Simulation summary

compound & method & remark & C33 [GPa] & C44 [GPa] & C66 [GPa] \\
\hline
CdI2-type CoBr$_{2}$ & r2SCAN+D3 & D3 may have made this false & 26.2 & 6.3 & 22.9 \\